r²SCAN gives MgTiN2 (R-3m) (remark: has imaginary modes; without LO-TO splitting) a top zone-centre optical mode of 697 cm⁻¹.

r²SCAN predicts that TiHfTaGe6 (P2) has a lowest optical-branch frequency at the BZ center (negative for an imaginary mode) of 83.61 cm⁻¹.

r²SCAN gives RaRhF5 (Immm) an energy above the convex hull of 18 meV/atom, an atomisation energy per atom of 4.38 eV atom⁻¹, a crystal density of 6.70 g cm⁻³ and a ΔH_f (incl. SOC) of -2.767 eV atom⁻¹.

r²SCAN predicts that CuO (R3m) (remark: doubtful: two programs disagree under PBEsol) has a lattice parameter c of 23.84 Å.

HSE predicts that Ti2SiC (P4/mmm) (+1% uniaxial strain along [100]) (remark: without LO-TO splitting) has a top zone-centre optical mode of 554 cm⁻¹.

r²SCAN gives In2AlBP4 (I-42m) a total (electronic + ionic) dielectric constant of 12.0.

r²SCAN predicts that SrPdIn2Sn (I4mm) has a number of electrons in occupied 4d states per Pd atom of 9.4, a normalized first moment of the occupied Pd 4d projected density of states about E_F of -3.10 eV, a number of electrons in occupied 5s states per In atom of 1.2, a normalized first moment of the occupied In 5s projected density of states about E_F of -5.50 eV, a number of electrons in occupied 5p states per In atom of 2.1 and a normalized first moment of the occupied In 5p projected density of states about E_F of -3.08 eV.

HSE gives Au(SeO3)Cl (P-1) a calculated single-layer band gap of 2.93 eV.